First-principles data

MoPO4 (Cmcm) was studied in r2SCAN+U (remark: without LO-TO splitting), where its ω_max(Γ) equals 1207 1/cm. calcium neodymium aluminum oxide (CaNdAl3O7) (Cmm2, no. 35) was studied in DFT (r2SCAN), where its formation energy equals -3.42 eV/atom. Within DFT (r2SCAN), a-B29Fe59Sc12 (remark: a learned potential made the glass) is found to have a mass per unit volume of 6.205 g/cm^3 and a formation energy relative to the pure elements of -0.082 eV/atom. BrF6K (R-3m, no. 166) was studied in DFT (r2SCAN), where its conduction-band effective mass equals 4.60 m0.